We ran r2SCAN on HfPd4Al5 (P4/mmm) and found that its unit-cell volume is 150.6 Å³ and its number of atoms in the cell is 10.